Calculated properties

[r²SCAN] iron aluminum silicide (Fe₁₄AlSi) (P4/mmm): net moment = 2.22 μB/atom
[r2SCAN+U] Nd2Mo2O7 (I41/a) (remark: 4f levels left out): energy above hull = 0.0 meV/atom, density = 6.76 g/cm³, net moment without 4f moments = 4 μB per formula unit
[r²SCAN] rubidium lead niobium oxide (Rb₂PbNb₂O₇) (Imm2): electron density of states mass = 3.8 m_e, effective density of conduction states at 300 K = 1.9e+20 per cm³, distance to the next conduction band = 0.00 eV, hole mass = 1.9 m_e, hole density of states mass = 3.3 m_e, effective density of valence states at 300 K = 1.5e+20 per cm³
[r²SCAN] Y-Ir-Al compound YIrAl (P-62m): bulk modulus = 128 GPa
[r²SCAN] strontium copper indium nitride (Sr₈Cu₃In₄N₅) (Immm): absorption of a small sphere in water (400 to 700 nm) = 15 μm²/μm³, absorption of a small sphere in water (700 to 1350 nm) = 4.2 μm²/μm³
[r²SCAN] Y-Pd-Zn compound YPd₃Zn₉ (C2/m): interband ε2 (0.5 eV) = 178, interband ε2 (0.75 eV) = 94, interband ε2 (1 eV) = 47, interband ε2 (1.25 eV) = 29, interband ε2 (1.5 eV) = 18, interband ε2 (2 eV) = 11
[BLYP] thallium iron chloride (TlFeCl₆) (R-3), spins 120° spiral: net moment = 0.00 μB/atom
[r2SCAN and r2SCAN+rVV10] CH4LiN3 (P21/c): highest polar longitudinal frequency = 3472 cm-1
[AM05] hafnium vanadium oxide (HfV₃O₈) (Immm): density of states within about 0.4 eV of the Fermi level = 0.510 states/eV per atom, spin polarisation near the Fermi level = 92.02 %, largest spin moment on one atom = 1.114 μB
[r²SCAN] zirconium nickel selenide (Zr₆NiSe₂) (P-62m): mean Bader basin volume (Zr) = 17.8 Å³, mean Bader basin volume (Ni) = 20.0 Å³, mean Bader basin volume (Se) = 24.1 Å³
[r²SCAN] Ca5CdO6 (C2/m): electron mass (at 10° from [10−1]) = 0.42 m_e, electron mass (at 10° from [101]) = 0.44 m_e, electron mass (along b) = 0.45 m_e
[HSE06] rhombohedral CuLaO₃, (10-14) surface, top layer O, then LaCuO, from the bulk band edges: surface ionization energy = 6.75 eV
[PBEsol+DMFT] Co-Pt-Fe compound Co₃Pt₂Fe₃ (R-3m): largest lasting moment of a d shell in the paramagnet = 2.609 μB, largest instantaneous moment of a d shell = 2.816 μB
[r2SCAN with HSE06 band edges] stannite InZn₂CuS₄, point defect N(S), in the growth that favours it most (remark: further charges may be stable): formation energy with Fermi level in mid gap = 2.41 eV
[r²SCAN] sodium barium bismuth oxide (NaBa₃BiO₆) (R-3c), at 300 K: frequency below which heat is carried in 100 nm grains (50%) = 55 cm-1, frequency below which heat is carried in 100 nm grains (90%) = 143 cm-1
[HSE06] α-Sr3(PO4)2 (R-3m), C on O's site, site 6c at 0 0 0.33 (remark: further charges may be stable): transition level above valence band (+4/+1) = 2.15 eV, transition level below conduction band (+4/+1) = 5.29 eV, transition level above valence band (+1/0) = 3.25 eV, transition level below conduction band (+1/0) = 4.19 eV, transition level above valence band (0/-1) = 4.17 eV, transition level below conduction band (0/-1) = 3.27 eV